With PBEsol, at the ground state's structure, we obtain for orthorhombic calcium strontium orthosilicate (Pnma, No. 62) a predicted Ce³⁺ 5d level position below the host CBM of 0.31 eV.

Calculations on cubic PdTcZr2 (Fm-3m, No. 225) with DFT (r2SCAN) yield a Zr 4d PDOS at EF (states/eV/Zr atom) of 0.78, a Tc 4d PDOS at EF (states/eV/Tc atom) of 0.53 and a Pd 4d PDOS at EF (states/eV/Pd atom) of 0.41.

With DFT (r2SCAN), we obtain for triclinic lanthanum disilicate (P1, No. 1) a high-frequency edge of the phonon DOS of 1059 cm-1, a highest zone-centre LO frequency of 1059 cm-1, a ⟨ωph⟩ of 427 cm-1, a θD (from mean phonon frequency) of 819 K, a largest gap in the vibrational density of states (VDOS) of 97 cm-1 and an energy of zero-point lattice vibrations of 79.4 meV atom⁻¹.

With DFT (r2SCAN), we obtain for the (0001) facet of hexagonal Co3ScB2 (P6/mmm, No. 191) (ScB2-terminated, with 3 Co beneath) a WF of 3.58 eV.